DFT results

Ca₃GaAs₃ (Pnma, No. 62), at 300 K by DFT (r2SCAN) => median group velocity vg of the heat carriers in the direction of maximum thermal conductivity 1.7 km s⁻¹, median lifetime of heat-carrying phonons along the direction of highest thermal conductivity 5.5 ps
AgAlSiSe4 (I-4), electrons by HSE06 + SOC => S at carrier concentration 1e+18 cm⁻³ and T = 600 K -448 μV/K, S at carrier concentration 1e+19 cm⁻³ and T = 600 K -261 μV/K, S at carrier concentration 1e+20 cm⁻³ and T = 600 K -134 μV/K, S at carrier concentration 1e+21 cm⁻³ and T = 600 K -80 μV/K